DFT results

ordered Ga₀.₂Al₀.₈Sb [Imm2, orthorhombic]
functional: G0W0 with spin-orbit coupling
computed energy gap: 1.57 eV
observed: Ga0.2Al0.8Sb (alloy, F-43m): band gap = 1.49 eV (300 K, cast ingot, p-type 8.6e17 to 2.8e18 cm-3, optical)

Zn₂Mg₂SeTe₃ [P4̄m2, tetragonal]
functional: PBEsol
remark: without LO-TO splitting
maximum zone-center phonon frequency (no LO-TO splitting): 309 1/cm